formula	space group	theory	result
C16H20O2S	P-1, no. 2	r²SCAN+rVV10	electron density of states mass 6.7 m_e; effective density of conduction states at 300 K 4.4e+20 per cm³; distance to the next conduction band 0.00 eV; hole mass 24 m_e; hole density of states mass 14 m_e; effective density of valence states at 300 K 1.4e+21 per cm³
Y2(SeO3)3	P63/m	r²SCAN shifted to the HSE06 gap	refractive index at 589 nm (across c) 1.70; refractive index at 589 nm (along c) 1.78